Simulation summary

We ran r2SCAN on inverse perovskite InTi$_{3}$C and found that its absolute Raman efficiency of the dominant peak is 0 ×10⁻⁹ per cm per sr and its total Raman scattering efficiency is 0 ×10⁻⁹ per cm per sr.

When B1 TiC is calculated with r2SCAN, the absolute Raman efficiency of the dominant peak is 0 ×10⁻⁹ per cm per sr and the total Raman scattering efficiency is 0 ×10⁻⁹ per cm per sr.